{"formula": "KRuF2Cl2", "sg": "P4/mmm, #123", "xc": "MACE-MPA-0 (machine-learned potential)", "cell volume (Z = 1) [Å³]": 130.5}
{"formula": "Sc6IrRh3Sn2 intermetallic", "sg": "I4mm, #107", "xc": "r²SCAN", "volume of the unit cell (24 atoms) [Å³]": 450.6}
{"formula": "Sr3AuN (strontium gold nitride)", "sg": "Pm-3m, #221", "xc": "GGA-PBEsol", "unit cell volume [Å³]": 133.4, "number of atoms in the cell": 5}
{"formula": "Mg2TiAu3", "sg": "P4/mmm", "xc": "PET-OMat-S (machine-learned potential)", "unit-cell volume [Å³]": 106.6, "number of formula units Z": 1, "volume per atom [Å³]": 17.77}
{"formula": "ordered TaPd9In0.5Ga1.5", "sg": "I4/mmm, #139", "xc": "GGA-PBEsol", "conventional cell volume [Å³]": 709.8, "number of atoms in the cell": 48, "volume per atom [Å³]": 14.79}
{"formula": "TiGeO4", "sg": "Pmn21", "xc": "GGA-PBE", "unit cell volume [Å³]": 123.5, "number of atoms in the cell": 12, "volume per atom [Å³]": 10.29}
{"formula": "LaCu2BiO2S2", "sg": "P4mm", "xc": "LC-ωPBE", "conventional cell volume (Z = 1) [Å³]": 129.4}
{"formula": "RbFeSe2 (rubidium iron selenide)", "sg": "C2/c, #15", "xc": "GGA-PBEsol", "unit cell volume [Å³]": 443.1, "number of formula units Z": 4}
{"formula": "lanthanum yttriate (LaYO3)", "sg": "C2/m, #12", "xc": "MACE-MPA-0+D3(BJ) (machine-learned potential)", "unit cell volume [Å³]": 299.0, "number of atoms in the cell": 20}
{"formula": "Ta4Ir3", "sg": "P6/mmm", "xc": "GGA-PBEsol", "unit cell volume [Å³]": 113.4, "number of atoms in the cell": 7}
{"formula": "Ru2RhNiAl4 intermetallic", "sg": "R-3m, #166", "xc": "PET-OMat-S (machine-learned potential)", "conventional cell volume (hexagonal axes) [Å³]": 315.0, "number of atoms in the cell": 24}
{"formula": "NaSr2OsO6", "sg": "P-1", "xc": "r²SCAN", "conventional cell volume (Z = 1) [Å³]": 132.7}
{"formula": "A15 Ta3Pt", "xc": "optB88-vdW", "unit cell volume [Å³]": 139.8, "number of atoms in the cell": 8, "volume per atom [Å³]": 17.47}
{"formula": "SrOs2O6", "sg": "P-31m", "xc": "SOGGA11", "volume of the unit cell (Z = 1) [Å³]": 136.0}
{"formula": "WCr2Ga intermetallic", "sg": "P4/mmm, #123", "xc": "r²SCAN", "unit cell volume (Z = 1) [Å³]": 54.96}
{"formula": "Sc2AgSn3 intermetallic", "sg": "C2/c, #15", "xc": "r²SCAN", "cell volume (Z = 4) [Å³]": 535.9, "volume per atom [Å³]": 22.33}
{"formula": "RbLiBeF4 (rubidium lithium beryllium fluoride)", "sg": "P31c, #159", "xc": "r²SCAN", "cell volume (Z = 2) [Å³]": 200.8, "volume per atom [Å³]": 14.34}
{"formula": "FeB-type titanium monosilicide", "sg": "Pnma, #62", "xc": "MACE-MPA-0 (machine-learned potential)", "cell volume (8 atoms) [Å³]": 117.8, "volume per atom [Å³]": 14.72}
{"formula": "Ni3Cu", "sg": "I4/mmm", "xc": "GGA-PBE", "volume of the unit cell (Z = 2) [Å³]": 89.01}
{"formula": "gallium mononitride (GaN)", "sg": "P42/mnm, #136", "xc": "GGA-PBEsol", "unit-cell volume (8 atoms) [Å³]": 95.15, "volume per atom [Å³]": 11.89}
{"formula": "NaSb(CO3)2", "sg": "R-3, #148", "xc": "r²SCAN", "cell volume V (hexagonal axes) [Å³]": 362.4, "number of atoms in the cell": 30, "volume per atom [Å³]": 12.08}
{"formula": "MnFeCo6", "sg": "P4/mmm", "xc": "PET-OMat-S (machine-learned potential)", "volume of the unit cell (Z = 1) [Å³]": 87.65}
{"formula": "Rb2CuAuCl6", "sg": "I4/mmm", "xc": "r2SCAN+rVV10", "unit cell volume [Å³]": 511.4, "number of atoms in the cell": 20}
{"formula": "K2LiCaAu intermetallic", "sg": "P4/nmm, #129", "xc": "r²SCAN", "unit cell volume (40 atoms) [Å³]": 1652}
{"formula": "LaIr2Al2B (lanthanum iridium aluminum boride)", "sg": "P4/mmm, #123", "xc": "MACE-MPA-0 (machine-learned potential)", "unit cell volume (6 atoms) [Å³]": 101.8}
{"formula": "Ag2BaO4 (silver barium oxide)", "sg": "I41/a, #88", "xc": "GGA-PBE", "volume of the conventional unit cell (28 atoms) [Å³]": 436.8}
{"formula": "Pt3Cd2 intermetallic", "sg": "I4/mmm, #139", "xc": "r²SCAN", "volume of the conventional unit cell [Å³]": 166.1, "number of formula units Z": 2}
{"formula": "NbV5Sn2 intermetallic", "sg": "P-4m2, #115", "xc": "r²SCAN", "unit cell volume [Å³]": 125.4, "number of atoms in the cell": 8}
{"formula": "Cu8CoV7O32 (copper cobalt vanadium oxide)", "sg": "Fmm2, #42", "xc": "r2SCAN+U+rVV10", "volume of the conventional unit cell (Z = 4) [Å³]": 2041, "volume per atom [Å³]": 10.63}
{"formula": "LiBaSb (lithium barium antimonide)", "sg": "P4/nmm, #129", "xc": "r²SCAN", "conventional cell volume [Å³]": 187.4, "number of formula units Z": 2}
{"formula": "Sc3Mn2FeO9 (scandium manganese iron oxide)", "sg": "P-1, #2", "xc": "PBE+U", "volume of the conventional unit cell (30 atoms) [Å³]": 331.2}
{"formula": "Nb3VSn2 intermetallic", "sg": "Amm2, #38", "xc": "PET-OMat-S (machine-learned potential)", "volume of the unit cell [Å³]": 223.9, "number of formula units Z": 2}